DFT results

ZrPt2Zn (Fm-3m) | r²SCAN | ε$_{1}$ at 633 nm -4.5 | imaginary permittivity ε″ at 633 nm 5.9
tetragonal LaRhPdSnSb (P4/nmm, #129) | r²SCAN | N(E$_{F}$) with SOC 0.45 per eV per atom
Na4Pb (I4/m) | r²SCAN | Pb 6s PDOS at E$_{F}$ (states/eV/Pb atom) 0.014 | Pb 6p PDOS at E$_{F}$ (states/eV/Pb atom) 0.74
KSrSb (P63/mmc), (11-20) surface, 11.5 Å film | GGA-PBEsol | CBM depth below vacuum 2.60 eV
Ba3Sc(CO3)F7 (Cmcm) | r²SCAN | elastic constant C$_{44}$ 39.9 GPa | elastic constant C$_{55}$ 13.4 GPa | elastic constant C$_{66}$ 33.2 GPa
monoclinic YSc$_{2}$Fe (P2$_{1}$/m, #11) | r²SCAN | largest magnetic moment from the spin density integrated over an atomic sphere 2.47 μB | altermagnetic stabilisation energy, min E$_{other}$ − min E$_{AM}$ -82 meV per magnetic atom
rhombohedral TlNi(BO$_{3}$)$_{2}$ (R$\bar{3}$, #148) | r2SCAN+U | m$_{n}$* parallel to the (001) plane 1.4 m₀ | m$_{e}$* along c 2.4 m₀
orthorhombic Ba$_{2}$CrS$_{3}$ (Pnma, #62) | r2SCAN+rVV10 | elastic constant C$_{11}$ 65.7 GPa | elastic constant C$_{12}$ 43.3 GPa | elastic constant C$_{13}$ 34.1 GPa | elastic constant C$_{22}$ 74.7 GPa | elastic constant C$_{23}$ 23.5 GPa | elastic constant C$_{33}$ 77.2 GPa